Simulation summary

crystal & symmetry & case & method & result \\
\hline
B14 Ca1 Mg1 & Imma, #74 & substitutional C impurity at the B site, Wyckoff position 8h (0, 0.14, 0.38), at the chemical potential limit most favourable to the defect & r2SCAN with HSE06 band edges & formation energy with Fermi level in mid gap 1.32 eV \\
Al1 La3 S7 Ti1 & P6$_3$, #173 & - & r²SCAN & shear modulus 30 GPa; Young's modulus 77 GPa \\